Calculated properties

[PBEsol+DMFT at 600 K with U = 6 eV] Li4CoTiO6 (P2/m), u: 6.0, double counting: following, kelvin: 600: magnetic ions' share of the states at the poorer edge of the gap by DMFT, taken as 0 if there is no gap or a wide band sets it = 75 %
[PBEsol+DMFT at 600 K with a fixed double counting] ThCoP (P6_3/mmc), double counting: fixed, kelvin: 600: magnetic ions' share of the states at the poorer edge of the gap by DMFT, taken as 0 if there is no gap or a wide band sets it = 0.0 %
[PBEsol+DMFT at 600 K with a fixed double counting] Mg2NiRh4PtB2 (P4/mbm), double counting: fixed, kelvin: 600: magnetic ions' share of the states at the poorer edge of the gap by DMFT, taken as 0 if there is no gap or a wide band sets it = 0.0 %
[PBEsol+DMFT at 600 K with a fixed double counting] ZrMn6Ga2Ge4 (P6/mmm), double counting: fixed, kelvin: 600: magnetic ions' share of the states at the poorer edge of the gap by DMFT, taken as 0 if there is no gap or a wide band sets it = 0.0 %
[PBEsol+DMFT at 600 K] RbVCl3 (P6_3/mmc), double counting: following, kelvin: 600: magnetic ions' share of the states at the poorer edge of the gap by DMFT, taken as 0 if there is no gap or a wide band sets it = 87 %
[PBEsol+DMFT at 600 K with a fixed double counting] antiperovskite Mn3InN (Pm-3m), double counting: fixed, kelvin: 600: magnetic ions' share of the states at the poorer edge of the gap by DMFT, taken as 0 if there is no gap or a wide band sets it = 0.0 %
[PBEsol+DMFT at 600 K with J = 0.35 eV] MnTcO3 (R3c), j: 0.35, double counting: following, kelvin: 600: magnetic ions' share of the states at the poorer edge of the gap by DMFT, taken as 0 if there is no gap or a wide band sets it = 67 %
[PBEsol+DMFT at 600 K] PbMnO(BO3) (Pnma): magnetic ions' share of the states at the poorer edge of the gap by DMFT, taken as 0 if there is no gap or a wide band sets it = 64 %, mean lasting moment of the Mn atoms by DMFT = 3.9 μB
[PBEsol+DMFT at 600 K] rhombohedral CrCl3 (R-3), double counting: following, kelvin: 600: magnetic ions' share of the states at the poorer edge of the gap by DMFT, taken as 0 if there is no gap or a wide band sets it = 66 %, mean lasting moment of the Cr atoms by DMFT = 3.0 μB
[PBEsol+DMFT at 600 K with a fixed double counting] CrFeNi2 (P4/mmm), double counting: fixed, kelvin: 600: magnetic ions' share of the states at the poorer edge of the gap by DMFT, taken as 0 if there is no gap or a wide band sets it = 0.0 %
[PBEsol+DMFT at 600 K with a fixed double counting] Nb2Mn3Si (P63/mmc), double counting: fixed, kelvin: 600: magnetic ions' share of the states at the poorer edge of the gap by DMFT, taken as 0 if there is no gap or a wide band sets it = 0.0 %
[PBEsol+DMFT at 600 K] Na2RuTaO6 (P2_1/c), double counting: following, kelvin: 600: magnetic ions' share of the states at the poorer edge of the gap by DMFT, taken as 0 if there is no gap or a wide band sets it = 49 %
[PBEsol+DMFT at 600 K] CrF2 (P2_1/c), double counting: following, kelvin: 600: magnetic ions' share of the states at the poorer edge of the gap by DMFT, taken as 0 if there is no gap or a wide band sets it = 92 %
[PBEsol+DMFT at 600 K with a fixed double counting] LuNi4P2 (P4_2/mnm): magnetic ions' share of the states at the poorer edge of the gap by DMFT, taken as 0 if there is no gap or a wide band sets it = 0.0 %
[PBEsol+DMFT at 600 K] orthorhombic La2CoO4 (Cmce): magnetic ions' share of the states at the poorer edge of the gap by DMFT, taken as 0 if there is no gap or a wide band sets it = 0.0 %, mean lasting moment of the Co atoms by DMFT = 2.8 μB
[PBEsol+DMFT at 600 K with a fixed double counting] Rh2CoGe (I4/mmm), double counting: fixed, kelvin: 600: magnetic ions' share of the states at the poorer edge of the gap by DMFT, taken as 0 if there is no gap or a wide band sets it = 0.0 %, mean lasting moment of the Co atoms by DMFT = 1.4 μB